DFT results

Calculations on Cu2 Sn3 (No. 167) with DFT (r2SCAN) yield an absorption of a small sphere in water (400 to 700 nm) of 7.9 μm²/μm³ and an absorption of a small sphere in water (700 to 1350 nm) of 1.8 μm²/μm³.